{"compound": "SrAuBi2", "space_group": "Cmcm", "method": "r2SCAN+rVV10", "energy above the hull (EAH) [meV/atom]": 92, "E_coh [eV atom⁻¹]": 3.24, "DOS(EF) [per eV per atom]": 0.31, "Sommerfeld constant without mass enhancement [mJ/(mol K²)]": 2.88, "ρ [g/cm^3]": 9.66, "formation energy per atom including spin-orbit coupling [eV atom⁻¹]": -0.512}